r2SCAN+rVV10 gives Hg₃ZrS₂Cl₆ [P2₁/c] a centroid of the occupied Cl 3p PDOS (E_VBM = 0) of -1.67 eV. r2SCAN meta-GGA gives CsClF6 [R-3m] a slope of Eg versus pressure of -90.7 meV/GPa, a calculated bandgap volume deformation potential αV of 1.19 eV, a calculated logarithmic volume derivative of the minimum direct bandgap of 0.57 eV and a bulk modulus of 13.2 GPa.